DFT results

| formula | space group | functional | perceptual lightness L* | a* (CIELAB colour) | b* value | colour coordinate C* (CIELAB) |
|---|---|---|---|---|---|---|
| CaYCu4Si4 | #123 | r2SCAN meta-GGA | 73 | -1 | 3 | 3 |
| Cu5Sn | #5 | r2SCAN meta-GGA | 83 | 10 | 8 | 13 |
| AuAs3Te4 | #139 | r2SCAN+rVV10 | 95 | 0.00 | 0.00 | 0.00 |
| Sr3Ag9In2 | #71 | r2SCAN meta-GGA | 89 | -1 | 3 | 3 |
| AgCuPSe4 | #82 | r2SCAN+rVV10 | 57 | -7 | 5 | 9 |
| RuRhGa2 | #225 | r2SCAN meta-GGA | 71 | 0.00 | -7 | 7 |
| La2TiIr3Si4 | #115 | r2SCAN meta-GGA | 74 | 2 | 2 | 3 |
| YTa2Si2 | I4/mmm | r2SCAN meta-GGA | 77 | 1 | 2 | 2 |
| V7Ru6B8 | P6/m | r2SCAN meta-GGA | 81 | 0.00 | 0.00 | 0.00 |
| Y6PtSe5 | #12 | r2SCAN meta-GGA | 63 | 7 | 19 | 20 |
| NbPtCu | #187 | r2SCAN meta-GGA | 77 | 3 | -12 | 12 |
| Ba4CuAu3 | #25 | r2SCAN meta-GGA | 72 | 7 | 13 | 15 |
| BaPb2As2 | #166 | r2SCAN+rVV10 | 73 | 0.00 | -6 | 6 |
| Ca6Ag16N | Im-3m | r2SCAN meta-GGA | 88 | -1 | 8 | 8 |
| GaAl2 | #70 | r2SCAN meta-GGA | 97 | 0.00 | 0.00 | 0.00 |
| LaRhIn | #12 | r2SCAN meta-GGA | 77 | 1 | 5 | 5 |
| Zr3MoRh2 | #164 | r2SCAN meta-GGA | 78 | 4 | 0.00 | 4 |
| LiPaAsO | #129 | r2SCAN meta-GGA | 64 | -3 | -6 | 7 |
| NaTeI4 | #119 | r2SCAN+rVV10 | 76 | -2 | 10 | 10 |
| Ba2AlSn2 | #12 | r2SCAN meta-GGA | 73 | -2 | 3 | 4 |
| NbFeNiAl | #216 | r2SCAN meta-GGA | 77 | 1 | -2 | 3 |
| WCr2 | #227 | r2SCAN meta-GGA | 83 | -1 | 1 | 2 |
| La4Bi2SbP | #10 | r2SCAN+rVV10 | 66 | -2 | -5 | 6 |
| SrMgPt2Ga4 | #38 | r2SCAN meta-GGA | 81 | 2 | 5 | 5 |